With TASK, we obtain for rhombohedral AlGa$_{2}$La$_{4}$ (R$\bar{3}$m) a density of states within about 0.4 eV of the Fermi level of 0.785 states/eV per atom.